- Ga2Mo3O12 [Ia-3d]: r2SCAN+U K0 61 GPa
- CoZnZr [Cmcm]: PBEsol N(E) within ~0.2 eV of EF 0.588 states/eV per atom, Hill-averaged shear modulus GH 69.17 GPa, VRH-averaged elastic modulus E 180.8 GPa, Voigt-Reuss-Hill Poisson ratio ν_VRH 0.307, polycrystalline longitudinal sound velocity 5.561 km s⁻¹, transverse acoustic velocity vT in polycrystalline form 2.935 km s⁻¹
- CoCm2(SO4)2(TeO3)2 [P-1]: r2SCAN+U DOS effective mass md* of the conduction band 8.9 m_e, effective density of states for electrons at T = 300 K 6.6e+20 per cm³, separation between the lowest conduction band and the next one of the same spin 0.32 eV, energy distance to the bottom of the conduction band of opposite spin 0.40 eV, hole eff. mass 12 m_e, hole DOS mass mdh 7.5 m_e
- La3CoWO6S3 [P63/m], N on O's site, in the growth that favours it most: r2SCAN with HSE06 band edges (remark: further charges may be stable) E_form at the VBM (q = +1) 2.84 eV, E_form at the VBM (q = 0) 2.09 eV, E_form at the VBM (q = -1) 2.59 eV
- Ga2LaRu [P21/m]: r²SCAN nearest-neighbour spacing d(Ga–Ga) 2.63 Å, nearest-neighbour bond length d(Ru–Ga) 2.63 Å, nearest-neighbour bond length d(La–Ru) 2.76 Å
- Au3Cu8Sc [P3m1]: r²SCAN ⟨ε2^inter⟩ (800–2500 nm) 59
- AsO4Zr [Cm], temp. 600 K: r²SCAN lattice contribution to the thermal conductivity along a within one grain of size 100 nm 2.1 W/m-K, single-grain lattice thermal conductivity κl (b axis, 100 nm grain) 2.7 W/m-K, phonon thermal conductivity in the c direction inside one 100 nm grain 1.4 W/m-K
- CdGaSSb [R3m]: DD-r2SCANH with spin-orbit coupling calculated energy gap 0.8 eV
- S2W [P-6m2], W_S defect, 2h site at (1/3, 2/3, 0.08): HSE06 (remark: further charges may be stable) E(+/0) - E_VBM 0.79 eV, E_CBM - E(+/0) 0.90 eV
- I6InK3O18 [P-1]: r²SCAN calculated Eg^dir 3.88 eV, calculated fundamental gap including spin–orbit effects 3.76 eV
- C2Fe2Sm [I4/mmm]: PBEsol unit-cell parameter a 3.417 Å, c 9.874 Å, density 8.241 g cm⁻³, mean nearest-neighbour (NN) spacing 2.105 Å, smallest first-neighbour distance of iron 1.902 Å, distance from Fe to its farthest first-shell neighbor 1.902 Å
- HfSe2(0001)/AgAlTe2(101) heterostructure: r2SCAN+rVV10 with HSE06 band edges valence band discontinuity ΔEv (positive if higher in HfSe2) -0.12 eV, conduction band discontinuity ΔEc (positive if higher in HfSe2) -1.08 eV
- Au3Ga2In [P21/m]: r²SCAN real part of the dielectric function at 633 nm -17, imaginary part of the dielectric function at 633 nm 21
- Ni3RhIr2 [Fddd]: r2SCAN + spin-orbit coupling anisotropy constant K 0.15 MJ/m³, magnetic anisotropy energy (MAE) 0.034 meV per magnetic atom
- CoSi2(111) on a NaNO3(0001) substrate: r2SCAN+rVV10 minimum interfacial distance 1.59 Å, interface dipole 0.66 eV
- scheelite O4SrW: HSE06 clamped-ion dielectric permittivity ε(∞) 3.18
- CuNSZr [R-3m], temp. 300 K: r²SCAN frequency at 50% cumulative lattice thermal conductivity 81 cm-1, frequency at 90% cumulative lattice thermal conductivity 376 cm-1
- P-4m2 Si3Ge(112) [diamond structure (110)] on Pnnm RuSb2(110): r2SCAN+rVV10 with HSE06 band edges valence band discontinuity ΔEv (positive if higher in Si3Ge) 0.268 eV, conduction band discontinuity ΔEc (positive if higher in Si3Ge) 0.571 eV
- Bi2O5S [P1]: PBEsol (remark: without LO-TO splitting) maximum zone-center phonon frequency (no LO-TO splitting) 941 cm-1
- LiAgNb2O6 [R3]: MACE-MPA-0+D3(BJ) (machine-learned potential) cell volume per atom 12 Å³/atom
- Ba6Bi2NP [P21/c]: r2SCAN+rVV10 DOS effective mass md* of the conduction band 0.69 m_e, effective density of states for electrons at T = 300 K 1.4e+19 per cm³, E_CB2 − E_CB1 0.07 eV, hole eff. mass 0.87 m_e, hole DOS mass mdh 1.3 m_e, effective density of states in the valence band at 300 K 3.9e+19 per cm³
- O4SbY [C2/c]: r²SCAN energy offset between the first and second valence bands 0.09 eV
- ClLi4N [R-3m], free holes: HSE06 + spin-orbit coupling Seebeck coefficient at 600 K and a carrier concentration of 1e+18 cm⁻³ 719 μV/K, Seebeck coefficient at 600 K and a carrier concentration of 1e+19 cm⁻³ 521 μV/K, Seebeck coefficient at 600 K and a carrier concentration of 1e+20 cm⁻³ 323 μV/K, Seebeck coefficient at 600 K and a carrier concentration of 1e+21 cm⁻³ 129 μV/K
- CHf6N5 [C2/m]: r²SCAN modulus of elasticity in shear 177 GPa, elastic modulus (E) 436 GPa
- Bi2CuSr7 [Cmc21]: r2SCAN+rVV10 density 4.47 g cm⁻³, energy above the convex hull of competing phases 69 meV per atom, E_coh 2.81 eV atom⁻¹, DOS at the Fermi level 0.15 per eV per atom
- ordered Hf0.25Ti0.75 [P63/mmc]: r²SCAN ε2 at 3 eV excluding the intraband (Drude) term 15, ε2 at 5 eV excluding the intraband (Drude) term 7.9
- H2SeSr2 [I4/mmm], +4.5% shear deformation between [110] and [001]: PBE0 calculated lowest direct bandgap 3.974 eV
- CaGaMgPt [Amm2]: r²SCAN cell volume per atom 21 Å³/atom
- B3BiNiO7 [Aem2]: r2SCAN+U average nickel spin moment with its induced spin polarisation included 2 μ_B
- AsCa8I4P3 [R-3m], I_P defect, at the chemical potential limit most favorable to the defect: r2SCAN+rVV10 with HSE06 band edges (remark: further charges may be stable) ΔHf (EF = E_VBM + Eg/2) -0.58 eV
- alpha-Na2O3Pt: HSE06 hole Fermi surface complexity factor (HSE06) 3.8, mh* in the lightest direction (HSE06) 1.84 m_e, HSE06-calculated hole mass mh along the highest-mass direction 21.46 m_e, minimum same-k energy spacing between the topmost valence band and the next near the valence band maximum in HSE06 0.00 eV, assured hole complexity factor calculated with the HSE06 hybrid functional 1.6, assured HSE06 hole DOS effective mass 3.73 m_e
- half-Heusler GePdZr: MACE-MPA-0+D3(BJ) (machine-learned potential) lowest optical-branch frequency at the BZ center (negative for an imaginary mode) 183.6 cm-1